ThPb (I41/amd) by PBEsol → unit-cell volume (Z = 4) 235.1 Å³, volume per atom 29.39 Å³
Hf2CN (Fd-3m) by r2SCAN → volume of the unit cell 771.8 Å³, number of formula units Z 16
Na2SeO (P31m) by SevenNet-0 (machine-learned potential) → unit cell volume (Z = 3) 243.5 Å³, volume per atom 20.29 Å³
Zr2S2TeSe (Pmc21) by r²SCAN+D3(BJ) → unit cell volume 313.9 Å³, number of formula units Z 2
InGa2Al2As2P3 (Cm) by GFN1-xTB (tight binding) → unit cell volume (20 atoms) 454.0 Å³
spinel cadmium selenochromite by r2SCAN → cell volume V 1263 Å³, number of formula units Z 8, volume per atom 22.56 Å³
TaW (P4/nmm) by PET-OMAD-S (machine-learned potential) → conventional cell volume 66.47 Å³, number of formula units Z 2
AgNi (Cmmm) by WC → unit cell volume 218.9 Å³, number of atoms in the cell 16
Ba2Mn2Fe7GaO16 (Pc) by r²SCAN+U → unit cell volume 727.4 Å³, number of formula units Z 2, volume per atom 12.99 Å³
MnNiP2 (Pmn21) by r2SCAN → volume of the conventional unit cell 97.92 Å³, number of atoms in the cell 8
OsAsSe (P21/c) by optB88-vdW → cell volume V 222.6 Å³, number of formula units Z 4
YFe2P2 (I4/mmm) by r²SCAN+rVV10 → conventional cell volume (Z = 2) 136.0 Å³
tetragonal barium iron arsenide (I4/mmm) by MACE-MPA-0 (machine-learned potential) → cell volume (10 atoms) 195.7 Å³
Mg2Rh3In (P4/mmm) by r2SCAN → conventional cell volume (6 atoms) 91.96 Å³
sellaite (magnesium difluoride) by PET-MAD-S 1.6+D3(BJ) (machine-learned potential) → unit-cell volume 64.16 Å³, number of atoms in the cell 6
zinc tin nitride (P21/c) by rev-vdW-DF2 → unit cell volume 230.2 Å³, number of atoms in the cell 16, volume per atom 14.38 Å³
MgZnSe2 (P3m1) by PBE → cell volume 201.9 Å³, number of formula units Z 2, volume per atom 25.23 Å³
C1b MnAuSb by PBEsol (remark: not the ground state) → volume of the unit cell (Z = 4) 254.8 Å³, volume per atom 21.24 Å³
YFe4Ge2 (Pnnm) by PBE → unit cell volume (Z = 2) 203.8 Å³, volume per atom 14.56 Å³
(H2SO4)2(N3S4)(HSO4) (P1) by r²SCAN+D4 → cell volume (27 atoms) 406.9 Å³
HfZrSb (P4/nmm) by r2SCAN → cell volume V (Z = 2) 133.2 Å³
ScSe2 (Pmmn) by r2SCAN → cell volume V (Z = 2) 122.6 Å³
Rb4SrMn3F12 (R-3m) by PBE+U → cell volume V (hexagonal axes) 1135 Å³, number of formula units Z 3
skutterudite cobalt triarsenide by PBE+D3 → cell volume (Z = 8) 545.3 Å³, volume per atom 17.04 Å³